Simulation summary

When orthorhombic Ti2AlO5 (Cmcm) is calculated with r2SCAN+U, the crystal density is 3.86 g cm⁻³ and the signed distance to the hull of all other phases (positive above) is 37 meV atom⁻¹.
When Cr3VTe8 (P-1) is calculated with r2SCAN+rVV10, the crystal density is 6.38 g cm⁻³.
When amorphous La55Si45 oxide is calculated with r2SCAN+rVV10 (remark: a learned potential made the glass), the volumetric mass density is 4.84 g cm⁻³.
When tetragonal ZnLa2BaTeSe4 (I4/mcm) is calculated with r2SCAN+rVV10, the crystal density is 6.03 g cm⁻³, the signed distance to the hull of all other phases (positive above) is 48 meV atom⁻¹ and the E_coh is 4.78 eV atom⁻¹.
When monoclinic SnAg2Ca8 (C2/m) is calculated with DFT-r2SCAN (remark: elastically unstable), the crystal density is 3.00 g cm⁻³.
We ran DFT-r2SCAN on orthorhombic RuZr3O (Cmcm) and found that its crystal density is 7.73 g cm⁻³, its signed distance to the hull of all other phases (positive above) is 50 meV atom⁻¹, its E_coh is 6.66 eV atom⁻¹ and its DOS at EF is 0.49 per eV per atom.
We ran DFT-r2SCAN on hexagonal Sn2Mo (P6222) and found that its crystal density is 8.86 g cm⁻³, its signed distance to the hull of all other phases (positive above) is 61 meV atom⁻¹, its E_coh is 3.99 eV atom⁻¹ and its DOS at EF is 0.40 per eV per atom.
When orthorhombic CuK2Cl (Cmcm) is calculated with DFT-r2SCAN, the crystal density is 2.280 g cm⁻³, the average distance from each atom to its closest neighbor is 2.940 Å, the a-axis length is 4.620 Å, the cell parameter along the b axis is 25.74 Å, the c is 4.342 Å and the avg. NN distance at the Cl site (6 neighbors) is 3.159 Å.